First-principles data

According to r2SCAN, K$_3$NaRu$_2$O$_8$ [C2/c] has an E$_f$ of -1.48 eV/atom.
According to r2SCAN+rVV10, bilayer YCBr has a work of adhesion of 0.226 J m-2, a tangential stiffness of 10.6 GPa/nm and an interlayer gap between outermost atomic planes of 3.16 Å.
At the r2SCAN+rVV10 level, In$_6$SnBi$_4$ [P$\bar{6}$m2] shows a L* value of 90, a CIE 1976 a* coordinate of 0.00, a yellowness (b*) of -2 and a C* (CIELAB color) of 2.
According to r2SCAN, Cd$_2$P$_3$I [C2/c] has an electron effective mass of 0.31 m0.
According to r2SCAN, Ti$_2$VMoC$_4$ [R$\bar{3}$m] has a net magnetic moment μ of 0.00 μB per atom.
According to r2SCAN, CaNi$_4$B$_4$ [P4$_2$/n] has a small-sphere absorption in water over the 400–700 nm range of 21 μm²/μm³ and a small-sphere absorption in water over the 700–1350 nm range of 6.8 μm²/μm³.
At the r2SCAN+rVV10 level, VSnS$_2$Se$_2$ [P$\bar{3}$m1] shows an E$_f$ of -0.68 eV/atom.
At the r2SCAN level, Ag3Sc3ZrS8 [R-3m] shows an electron Fröhlich coupling constant of 2.05, a conduction-band polaron binding energy of 66 meV, an electron polaron effective mass of 1.6 m0 and a mean LO phonon frequency ω$_{LO}$ of 31 meV.
According to r2SCAN, PtAsS [P2$_1$3] has a small-sphere absorption in water over the 400–700 nm range of 11 μm²/μm³ and a small-sphere absorption in water over the 700–1350 nm range of 11 μm²/μm³.
According to r2SCAN, Ta$_2$GeSi$_3$ [P4mm] has a mean atomic volume of 14.9 Å3/atom.
At the r2SCAN+rVV10 level, Cu(001) on Sr-ended SrZrO3(101) (orthorhombic perovskite structure) (remark: this method failed a lab check: a work of adhesion's change between two substrates) shows an interfacial work of separation of 1.03 J m-2, a metal–substrate work of adhesion W$_a$ (not exceeding 2σ_metal) of 1.03 J m-2 and an angle of contact of 119 degrees.
At the r2SCAN+rVV10 with HSE06 band edges level, 1L-SnO in contact with ZrC(100) (remark: this method failed a lab check: a barrier's change between two contacts, against spectra) shows an n-type barrier height of 1.899 eV and a p-type barrier height of 2.089 eV.
At the r2SCAN level, a complex of As-site O and As-site Te in zinc-blende GaAs shows a metastable charge-state transition level (2+/+) referenced to the VBM of 0.55 eV.
At the r2SCAN with spin–orbit coupling level, Cu$_3$AsSe$_4$ [I$\bar{4}$2m] (remark: The undoped crystal's own electrons and holes change the coefficient by 10 μV/K or more up to 10²¹ per cm³ at 300 K, up to 10²¹ at 600 K and up to 10²¹ at 900 K, and the second set's often at heavier doping and lower temperature too. Those values hang on the overlap, and on giving electrons and holes the same relaxation time. r2SCAN can close a real gap. HSE06 gives these bands no gap) shows a thermoelectric power of the undoped crystal parallel to the a axis at 300 K of 15 μV/K, a thermoelectric power of the undoped crystal parallel to the a axis at 600 K of 23 μV/K, a thermoelectric power of the undoped crystal parallel to the a axis at 900 K of 28 μV/K, a Seebeck coefficient along c at zero doping and T = 300 K of 40 μV/K, a Seebeck coefficient along c at zero doping and T = 600 K of 69 μV/K and a Seebeck coefficient along c at zero doping and T = 900 K of 86 μV/K.
At the r2SCAN+rVV10 level, LaPuH$_2$I$_4$ [P$\bar{6}$m2] shows an avg. Bader vol. (La) of 20.7 Å^3, an avg. Bader vol. (Pu) of 20.7 Å^3, an avg. Bader vol. (H) of 8.5 Å^3 and an avg. Bader vol. (I) of 43.0 Å^3.
At the r2SCAN level, Ho$_2$MgGe$_2$ [P4/mbm] shows a bulk modulus K of 81 GPa.
At the r2SCAN level, SrCa$_2$WN$_4$ [Pbca] shows a phonon contribution to the Helmholtz free energy (T = 50 K) of 61 meV per atom, a phonon contribution to the Helmholtz free energy (T = 100 K) of 59 meV per atom, a phonon contribution to the Helmholtz free energy (T = 200 K) of 47 meV per atom, a phonon contribution to the Helmholtz free energy (T = 298 K) of 27 meV per atom, a phonon contribution to the Helmholtz free energy (T = 600 K) of -71 meV per atom and a phonon contribution to the Helmholtz free energy (T = 1000 K) of -258 meV per atom.
At the r2SCAN+rVV10 shifted to the HSE06 gap level, Cs$_2$LaPrSe$_4$ [P2/m] (remark: 4f levels left out) shows a calculated E$_{onset}$ − E$_g$ of 0.34 eV, a threshold energy for direct absorption of 10 per micrometer of 3.24 eV, a direct absorption coefficient at 589 nm of 0.00 per μm and a limiting efficiency of a 0.5-micrometre-thick solar cell based on the direct absorption spectrum of 3.7 %.
At the rVV10 level, a sheet of V2Pt3Se5Te5 [Cm] (2 layers) shows a cleaving energy of 0.54 J m-2.
At the r2SCAN level, CaCO$_3$-IIIb [P$\bar{1}$] shows an avg. Bader vol. (Ca) of 11.7 Å^3, an avg. Bader vol. (C) of 3.0 Å^3 and an avg. Bader vol. (O) of 14.5 Å^3.
At the r2SCAN with spin-orbit coupling level, Sr$_2$Sn [Pnma] (donors: 5, acceptors: 5, bias: 0.3) shows a calculated difference between the lowest direct and fundamental band gaps (E$_{dir}$ − E$_g$) of 0.00 eV and a DOS effective mass of electrons in the n region of 0.37 m0.
According to r2SCAN, CrNi7 [P-6m2] has a Cr 3d orbital occupancy per atom of 5.2, a chromium 3d band centre (filled states only, Fermi level at zero) of -2.00 eV, a Ni 3d orbital occupancy per atom of 8.8 and a nickel 3d band centre (filled states only, Fermi level at zero) of -2.33 eV.
At the r2SCAN+rVV10 level, 1L-SnO in contact with Nb$_2$CS$_2$ shows an ideal work of separation (unrelaxed) of 0.260 J m-2, a vertical separation d$_z$ at the interface of 3.448 Å, a contact work function of 5.822 eV and a vacuum level change (sheet-covered minus bare surface) of -0.592 eV.
According to r2SCAN shifted to the HSE06 gap, monoclinic Sm$_2$Mo$_3$O$_{12}$ has a long-wavelength refractive index of 2.09, an ε$_{inf}$ of 4.37, a RI at 589 nm of 2.15, a long-wavelength birefringence of 0.085, a birefringence (λ = 589 nm) of 0.095 and an Abbe's number of 27.
At the HSE06 with spin–orbit coupling level, the In$_{0.8125}$Ga$_{0.1875}$As$_{0.5}$P$_{0.5}$/In$_{0.6875}$Ga$_{0.3125}$As$_{0.5}$P$_{0.5}$ heterojunction, pseudomorphic on InP(001) shows a conduction band step from In$_{0.8125}$Ga$_{0.1875}$As$_{0.5}$P$_{0.5}$ to In$_{0.6875}$Ga$_{0.3125}$As$_{0.5}$P$_{0.5}$ of 0.0185 eV, a valence band step from In$_{0.6875}$Ga$_{0.3125}$As$_{0.5}$P$_{0.5}$ to In$_{0.8125}$Ga$_{0.1875}$As$_{0.5}$P$_{0.5}$ of -0.0114 eV, a calculated band gap of In$_{0.8125}$Ga$_{0.1875}$As$_{0.5}$P$_{0.5}$ of 0.938 eV and a calculated band gap of In$_{0.6875}$Ga$_{0.3125}$As$_{0.5}$P$_{0.5}$ of 0.945 eV.
At the r2SCAN+D3(BJ) level, In$_2$AlGaS$_4$ [Cm] shows a calculated energy gap of 1.12 eV.
At the r2SCAN level, NaLa$_2$PaSe$_6$ [R3] shows an electronic band gap at the r2SCAN level without SOC of 2.00 eV.
At the HSE06+D3 level, SOF$_2$ [P2$_1$] shows a calculated smallest valence-to-conduction band separation at the same k-point of 7.38 eV and a decomposition energy (negative if stable) of -27 meV per atom.
According to r2SCAN, Sc$_2$Pt$_3$Cu$_4$ [C2/m] has an imaginary part of the interband dielectric function at 3 eV of 18 and an imaginary part of the interband dielectric function at 5 eV of 9.3.
At the r2SCAN with HSE06 band edges level, an Ag vacancy defect in 3R-AgScO$_2$ (assuming phase equilibrium with the bulk decomposition products) shows a formation energy E$_f$ of the defect with charge 0 for a Fermi level at the top of the valence band of 2.40 eV and a formation energy E$_f$ of the defect with charge -1 for a Fermi level at the top of the valence band of 2.47 eV.
According to SevenNet-0 (machine-learned potential), the MnNiSn(1 1 0) surface [F$\bar{4}$3m] (4.1 Å slab) has a surface energy γ of 1.14 J m-2.
According to r2SCAN+rVV10, Sc4BiSbTe2 [P2/m] has a nearest-neighbour bond length d(Sc–Sb) of 2.89 Å, a nearest-neighbour bond length d(Sc–Bi) of 2.94 Å and a nearest-neighbour bond length d(Sc–Te) of 2.95 Å.